Simulation summary

Task: estimate the TM result for CsIrS₂ (R3m, rhombohedral).
Answer: cell volume V (hexagonal axes) 265.7 Å³, number of formula units Z 3 and volume per atom 22.14 Å³

Task: estimate the r2SCAN+rVV10 result for Ac₃Th₆C₇ (P3̄m1, trigonal).
Answer: cell volume V 366.1 Å³ and number of formula units Z 1